DyTb$_2$Cs$_3$S$_6$ (C2/m, monoclinic), Dy vacancy defect by r2SCAN+rVV10 with HSE06 band edges (remark: further charges may be stable; 4f levels left out) => (+/3+) level relative to the valence band maximum 0.48 eV, (+/3+) level's depth below the conduction band minimum 2.51 eV, (2−/+) level relative to the valence band maximum 1.20 eV, (2−/+) level's depth below the conduction band minimum 1.79 eV, (3−/2−) level relative to the valence band maximum 1.51 eV, (3−/2−) level's depth below the conduction band minimum 1.48 eV